According to r2SCAN, the 57Fe Mössbauer effect in FeP2RuY in I-4m2, No. 119 has a δ(Fe) relative to α-Fe of 0.38 mm/s, a quadrupole splitting (QS) at the Fe site of -0.31 mm/s, a zz component of the Fe electric-field-gradient tensor in its principal axis system of -1.87 ×10²¹ V/m² and an EFG asymmetry parameter η at the Fe site of 0.00.